{"compound": "Sr3PtSn3", "space_group": "#12", "method": "r2SCAN", "W_ad on MgO(001) (r2SCAN) [J m-2]": 0.23, "interfacial energy γ with the (001) surface of MgO calculated using the r2SCAN functional [J m-2]": 1.30, "r2SCAN wetting ratio W_a/W_c on MgO(001) substrates": 0.27}